Calculated properties

formula, symmetry, system, theory, remark, result
GaSb, -, "2D sheet, parallel bilayer, Sb-on-Ga stacking", DFT-LDA, -, density of states within about 0.2 eV of the Fermi level 0.397 states/eV per atom; binding energy of the two layers 0.305 J/m²
tetragonal Ni2C, I4/mcm, -, r2SCAN+rVV10, doubtful, density of states within about 0.2 eV of the Fermi level 0.338 states/eV per atom
MoB, I41/amd, -, DFT-LDA, "doubtful: the average over energy may be far from the value at the Fermi level itself, and can even change the other way", density of states within about 0.2 eV of the Fermi level 0.323 states/eV per atom
cubic GaNi2Ta, Fm-3m, -, DFT-LDA, -, density of states within about 0.2 eV of the Fermi level 0.527 states/eV per atom; mean Fermi velocity 3.733 10⁵ m/s